According to r2SCAN+rVV10, Cu2GeSTe3Zn (#8) (remark: may be too low, without LO-TO splitting) has a maximum phonon frequency of 318 1/cm.
At the r2SCAN level, BiC2GaHf4 (#187) shows an absorption cross section per particle volume (C_abs/V) for a small sphere immersed in water, 400 to 700 nm of 18 μm²/μm³ and an absorption cross section per particle volume (C_abs/V) for a small sphere immersed in water, 700 to 1350 nm of 5.2 μm²/μm³.
According to r2SCAN + spin-orbit coupling, CoNi2 (#71) has a Co orbital moment for magnetization along the b axis of 0.077 μ_B, a Ni orbital moment for magnetization along the b axis of 0.043 μ_B, a m_orb(Co) for M ∥ c of 0.073 μ_B and a m_orb(Ni) for M ∥ c of 0.038 μ_B.
At the HISS level, a neutral v_{In} center (site 2 of 2) in CdIn2Se4 (#121) (28-atom host supercell) shows a computed widest band gap in the vicinity of the Fermi level of 1.080 eV, a computed energy gap between occupied and unoccupied states of 0.264 eV, a total magnetic moment per cell of 1 μ_B and a largest local spin magnetic moment μ_spin of 0.569 μ_B. Measurements on undoped CdIn2Se4 (phase not stated) find a band gap of 1.55 eV (298 K).
At the r2SCAN + spin-orbit coupling level, conduction-band electrons in AuCsTe (#51) shows a Seebeck coefficient S at T = 600 K and doping concentration 1e+18 cm⁻³ of -476 uV/K, a Seebeck coefficient S at T = 600 K and doping concentration 1e+19 cm⁻³ of -281 uV/K and a Seebeck coefficient S at T = 600 K and doping concentration 1e+20 cm⁻³ of -109 uV/K.
According to r2SCAN, CCo2NiSc (#123) has an absorption cross section per particle volume (C_abs/V) for a small sphere immersed in water, 400 to 700 nm of 13 μm²/μm³ and an absorption cross section per particle volume (C_abs/V) for a small sphere immersed in water, 700 to 1350 nm of 5.3 μm²/μm³.
According to r2SCAN and HSE06, F6LiRh (#148) has a high-frequency dielectric constant of 2.78, an ionic dielectric constant of 3.32, a refractive index n of 1.67, an optical anisotropy Δn of 0.004, a reflectance R (hν < Eg) of 0.063 and an αe of 8.53 Å³ per formula unit.
According to r2SCAN with HSE06 band edges, an Al_{Si} center in AgBa2Si3 (#70) (lattice site 32h, frac. coords 0.11 0.3 0.88, in the growth limit where the defect forms most readily) has a charge-state 0 formation energy (EF at the VB maximum) of 0.50 eV and a charge-state -1 formation energy (EF at the VB maximum) of 0.51 eV.
According to r2SCAN+rVV10, the (0001) surface of NaGdSe2 (R-3m) (ending in half a plane of Na over Se) has a displacement of surface sodium atoms away from the middle of the slab of -0.43 Å.
At the r2SCAN+rVV10 and r2SCAN level, Ge3O9Sb2 (#176) shows a Fröhlich coupling constant α for electrons of 2.76, a polaronic binding energy of a conduction electron of 178 meV, a polaron mass for electrons of 2.1 m_e, a Fröhlich α (holes) of 3.12, a h⁺ polaron binding energy of 203 meV and a hole polaron effective mass of 3.1 m_e.
According to r2SCAN + spin-orbit coupling, MnRhScSi2 (#119) has a MAE density of 0.098 MJ/m³ and a magnetocrystalline anisotropy (MCA) of 0.047 meV per magnetic atom.
At the r2SCAN + spin-orbit coupling level, holes in LaF3 (Pmmn) shows a Seebeck coefficient S at T = 300 K and doping concentration 1e+18 cm⁻³ of 693 uV/K, a Seebeck coefficient S at T = 300 K and doping concentration 1e+19 cm⁻³ of 495 uV/K, a Seebeck coefficient S at T = 300 K and doping concentration 1e+20 cm⁻³ of 301 uV/K and a Seebeck coefficient S at T = 300 K and doping concentration 1e+21 cm⁻³ of 137 uV/K.
At the r2SCAN level, NbSn6V6 (#191) shows an average spin moment per V atom including induced moments of 0.81 μ_B.
According to r2SCAN+rVV10, Ba2Ca2FSb2 (#139) has a real relative permittivity (n² − k²) at 633 nm of 8.8 and an ε″(633 nm) of 3.9.
At the PBEsol level, Ca2Y3ScO8 (Cm) shows an electron band mass of 0.85 m_e.
At the r2SCAN+rVV10 level, rhombohedral PdCoO2(0001) on top of tetragonal LuPO4(110) shows a shortest distance across the interface of 2.05 Å and an interfacial dipole of -0.63 eV.